Simulation summary

PBEsol+SOC predicts that Zr2VN3 (space group Immm, No. 71) has a density of states within about 0.2 eV of the Fermi level of 0.508 states/eV per atom, a largest spin moment on one atom of 1.373 μB and a largest orbital moment on one atom, in size of 0.027 μB.

r2SCAN with spin–orbit coupling gives CB electrons in Ba3PdAl10O20 (space group C2/m, No. 12) (remark: The electrons are so heavy that they may hop rather than move in bands, which the calculation assumes) a highest power factor over relaxation time (300 K) of 0.57 ×10¹⁰ W/(m K² s), a highest power factor over relaxation time (600 K) of 0.36 ×10¹⁰ W/(m K² s) and a highest power factor over relaxation time (900 K) of 0.45 ×10¹⁰ W/(m K² s).

PET-MAD-S 1.6 (machine-learned potential) gives KTl2InBr4 (space group P2/m, No. 10) a formation energy of -1.26 eV per atom.

DFT-r2SCAN gives NdPtSb (space group P6_3mc, No. 186) a resistivity times mean free path along worst axis of 81.9 ×10⁻¹⁶ Ω m².

PBEsol+SOC gives a V_H^× center in dicalcium nitride hydride (Ca2NH) (space group R-3m, No. 166) (supercell size: 28 atoms) a net spin moment of the cell of 1.002 μB and a largest spin moment on one atom of 0.022 μB.

DFT-r2SCAN predicts that MgVRh (space group I4/mmm, No. 139) has a reflectance (450 nm) of 61 %, a reflectance (550 nm) of 60 %, a reflectance (633 nm) of 63 % and a reflectance (650 nm) of 63 %.

r2SCAN+rVV10 predicts that ZnTi2Sn2O7 (space group C2/c) has a quadrupole coupling size (Ti) of 28.9 MHz, a highest NQR line (Ti) of 6.13 MHz, a field gradient Vzz (Sn) of -26.2 ×10²¹ V/m² and a field gradient's asymmetry (Sn) of 0.37.

r2SCAN+rVV10 shifted to the HSE06 gap predicts that Na2MgZnBi2 (space group Ibam, No. 72) has a refractive index at long wavelengths of 3.68, an electronic permittivity of 13.5, a refractive index at 589 nm of 4.29, a birefringence at long wavelengths of 0.421, a birefringence at 589 nm of 0.092 and an onset of direct absorption at 1 per μm of 0.71 eV.

DFT-r2SCAN predicts that Cu3Ga2 (space group C2/m, No. 12) has an electrons per atom (filled shells, Cu 3d) of 9.7, a band centre from the Fermi level (filled shells, Cu 3d) of -3.69 eV, an electrons per atom (filled shells, Ga 4s) of 1.2, a band centre from the Fermi level (filled shells, Ga 4s) of -7.22 eV, an electrons per atom (filled shells, Ga 4p) of 2.6 and a band centre from the Fermi level (filled shells, Ga 4p) of -4.49 eV.

r2SCAN+rVV10 predicts that Sr3SnN (space group Cmmm, No. 65) has an absorption of a small sphere in water (400 to 700 nm) of 11 μm²/μm³ and an absorption of a small sphere in water (700 to 1350 nm) of 3.0 μm²/μm³.

DFT-HSE06 predicts that Sr12GdBi10Cu12ScS36 (space group Pm, No. 6) has a theoretical band gap of 1.98 eV.

DFT-r2SCAN gives Ti3NbIn2 (space group P4/mmm, No. 123) a field gradient Vzz (Nb) of 9.13 ×10²¹ V/m², a field gradient's asymmetry (Nb) of 0.00, a quadrupole coupling size (Nb) of 70.7 MHz, a highest NQR line (Nb) of 11.8 MHz, a field gradient Vzz (In) of -8.07 ×10²¹ V/m² and a field gradient's asymmetry (In) of 0.00.

r2SCAN, for the best-conducting or the mean polarisation gives In5Bi3 (space group I4/mcm) an energy of the lowest plasmon for the best-conducting or the mean polarisation of 11.96 eV.

r2SCAN+rVV10 shifted to the HSE06 gap gives K2(SH)I (space group P2_1/m, No. 11) a refractive index at long wavelengths of 1.71, an electronic permittivity of 2.94, a refractive index at 589 nm of 1.75, a birefringence at long wavelengths of 0.005, a birefringence at 589 nm of 0.007 and a Abbe number of 28.

Boltzmann equation in r2SCAN+rVV10, with Hg's mass set to 112.4 gives HgCdSn2P4 (space group I-4, No. 82) (temperature: 300, mass of: Hg, mass: 112.4) a mean lattice thermal conductivity at 300 K by the Boltzmann equation in r2SCAN, with one element's mass changed of 6.77 W/(m K), a lattice thermal conductivity in its best direction at 300 K by the Boltzmann equation in r2SCAN, with one element's mass changed of 6.79 W/(m K), a lattice thermal conductivity in its worst direction at 300 K by the Boltzmann equation in r2SCAN, with one element's mass changed of 6.73 W/(m K), a ratio of the best direction's lattice thermal conductivity to the worst's at 300 K by the Boltzmann equation in r2SCAN, with one element's mass changed of 1.01, a mean lattice thermal conductivity with one isotope of each element at 300 K by the Boltzmann equation in r2SCAN, with one element's mass changed of 6.89 W/(m K) and a mean width of the phonons, as a share of their frequency, at 300 K by the Boltzmann equation in r2SCAN, with one element's mass changed of 0.78 %.

DFT-HSE06 gives MgBi4O8 (space group P-1, No. 2) a theoretical smallest direct gap of 2.131 eV.

r2SCAN with HSE06 band edges gives K on Ba's site in Ba2MgSi2O7 (space group C2/c) (remark: further charges may be stable) a unpaired electrons (charge 0) of 1 and a unpaired electrons (charge -1) of 0.00.

DFT-r2SCAN predicts that LiTl3Mo2O8 (space group P6_3mc, No. 186) has an elastic constant (C11) of 61.6 GPa, an elastic constant (C12) of 33.8 GPa, an elastic constant (C13) of 23.2 GPa, an elastic constant (C33) of 45.6 GPa and an elastic constant (C44) of 4.4 GPa.

DFT-r2SCAN gives the Rh2Si/SiGe(110) metal-semiconductor junction an interface energy of 0.403 J/m².

HSE12 gives Cu2ZrBi2 (space group P-3m1, No. 164) a lowest optical phonon at the zone centre (negative if imaginary) of 60.44 cm⁻¹.

DFT-r2SCAN predicts that Fe6AlSi (space group Cmmm, No. 65) has a states at the Fermi level of 0.40 per eV per atom.

DFT-PBEsol gives YCuMnGe2 (space group I-4m2, No. 119) an elastic constant C13 of 84.29 GPa, an elastic constant C33 of 177.2 GPa, an elastic constant C44 of 63.28 GPa, a largest spin moment on one atom of 2.884 μB, a Poisson's ratio (Hill average) of 0.280 and a longitudinal speed of sound in a polycrystal of 5.110 km/s.

HISS gives aluminium orthophosphate (AlPO4) (space group P2_1, No. 4) ((001) in-plane biaxial strain of +1.2%) a theoretical band gap of 8.24 eV. In experiments on unstrained AlPO4 (phase not stated), the optical gap is 8.1 eV.

DFT-HSE06 predicts that Ru7Si2O12 (space group C2/c, No. 15) (lattice fixed to that of Fe7Si2O12) has a theoretical band gap of 0.00 eV.